SrRhAl6 (P4/mmm) by PET-MAD-S 1.6 (machine-learned potential) => bulk modulus K 76 GPa
BaSrLa4O8 (Pmc2_1) by r²SCAN => bulk modulus K 78 GPa
Ba2TiS2Te2 (I4/mmm) by SevenNet-l3i5 (machine-learned potential) => bulk modulus K 31 GPa
Ni9GaSb2 (P4/mmm) by r²SCAN => bulk modulus K 194 GPa
Cu8Al3 (C2/m) by r2SCAN+rVV10 => bulk modulus K 155 GPa
DyFe6Ga6 (Immm) by r²SCAN => bulk modulus K 127 GPa
HgMg2S2Se (R3m) by PET-OMAD-S (machine-learned potential) => bulk modulus K 53 GPa
Au3VTe4 (P-43m) by r2SCAN+rVV10 => bulk modulus K 31 GPa
BaCd2 (Imma) by HSE => bulk modulus K 27 GPa
skutterudite LaRu4P12 by r²SCAN => bulk modulus K 174 GPa; vs observed: bulk modulus = 172 GPa (filled skutterudite)
CuGa2(SeO3)4 (P2_1/c) by r2SCAN+rVV10 => bulk modulus K 30 GPa
Mn3Ni5 (Cmmm) by r²SCAN => bulk modulus K 168 GPa
Mn3Pd5 (Cmmm) by r²SCAN => bulk modulus K 150 GPa
PdAs4 (P2_1/c) by r²SCAN => bulk modulus K 80 GPa
YMgGe (I4/mmm) by r²SCAN => bulk modulus K 71 GPa
PdPtZn6 (P4/mmm) by r²SCAN => bulk modulus K 140 GPa
SnSi3O6 (R3), same cell size and shape as SnGe3O6 by r2SCAN+rVV10 => bulk modulus K 34 GPa
NiGa2Al6 (P-62m) by PET-OMat-S (machine-learned potential) => bulk modulus K 76 GPa
ErBiCl6 (C2) by r2SCAN+rVV10 => bulk modulus K 13 GPa
MgAuP (P3m1) by r²SCAN => bulk modulus K 75 GPa
ScFeBC (P4/nmm) by r²SCAN => bulk modulus K 165 GPa
RhF4 (Fdd2) by r²SCAN => bulk modulus K 40 GPa
Li2BaTe2 (I4/mmm) by MACE-MPA-0 (machine-learned potential) => bulk modulus K 26 GPa
K4HgSb2 (R-3m) by GGA-PBEsol => bulk modulus K 13 GPa
Sc2CoCuSn2 (P-4m2) by r²SCAN => bulk modulus K 90 GPa
Cr2TaTe6 (C2/m) by r2SCAN+rVV10 => bulk modulus K 31 GPa
NiIr7 (I4/mmm), same cell size and shape as NiCu7 by r²SCAN => bulk modulus K 880 GPa
RhPdP (P4/nmm) by r²SCAN => bulk modulus K 180 GPa
InBiSe2 (R3m) by GGA-PBEsol => bulk modulus K 36 GPa
BaZnGe3 (I4mm) by r²SCAN => bulk modulus K 58 GPa
Lu3NiFe2O9 (Cc) by r2SCAN+U => bulk modulus K 168 GPa
Ti4NiBi2 (I4/mcm) by r²SCAN => bulk modulus K 89 GPa